First-principles data

Compound & Symmetry & Theory & Remark & Result \\
\hline
monoclinic yttrium scandium aluminum nitride (YSc$_{2}$AlN$_{4}$) & Pm & SCAN & - & unit-cell volume 108.9 Å³; number of formula units Z 1 \\
Pt10NiPd & P2/m & CHGNet 0.3.0 (machine-learned potential) & doubtful: it relaxed to a cell whose proportions differ from the given one's by over 8% & cell volume V 186.7 Å³; number of atoms in the cell 12 \\
tetragonal barium magnesium silicide (BaMgSi) & P4/nmm & r2SCAN meta-GGA & - & unit cell volume (6 atoms) 170.2 Å³; volume per atom 28.37 Å³ \\
Na2AgCu3O6 & P-1 & r²SCAN+U & - & conventional cell volume (12 atoms) 134.8 Å³; volume per atom 11.23 Å³ \\
rhombohedral CsYTe$_{3}$O$_{8}$ & R$\bar{3}$ & SCAN & - & volume of the conventional unit cell (hexagonal axes) 1351 Å³; number of atoms in the cell 78 \\
cubic lithium iodide (LiI) & Fm$\bar{3}$m & PET-OMat-S (machine-learned potential) & - & volume of the unit cell (8 atoms) 217.8 Å³ \\
orthorhombic Na$_{2}$Li$_{4}$PSb & Pmm2 & HSE06 hybrid DFT & - & volume of the unit cell (8 atoms) 163.6 Å³ \\
La8SiGe7 & Cm & HSE06 hybrid DFT & - & volume of the unit cell 856.2 Å³; number of formula units Z 2 \\
β-Pt$_{2}$Si & - & PET-OMat-S (machine-learned potential) & - & unit-cell volume (Z = 3) 133.8 Å³; volume per atom 14.87 Å³ \\
rhombohedral BaLaGaHfO$_{6}$ & R3 & r2SCAN meta-GGA & - & unit cell volume (hexagonal axes) 393.9 Å³; number of formula units Z 3 \\
tetragonal magnesium cadmium sulfide (MgCdS$_{2}$) & I$\bar{4}$2d & optB88-vdW & - & unit cell volume 396.9 Å³; number of formula units Z 4 \\
orthorhombic ordered Ta$_{0.25}$Nb$_{0.75}$Bi & Pmm2 & DFT (PBEsol) & - & unit cell volume 182.1 Å³; number of atoms in the cell 8 \\